{"formula": "antifluorite disodium selenide", "xc": "PBEsol", "ν (Hill average)": 0.248, "longitudinal sound velocity v_l (polycrystalline) [km s⁻¹]": 4.121, "v_t (polycrystal) [km s⁻¹]": 2.384, "Debye temperature from elastic constants [K]": 266.1}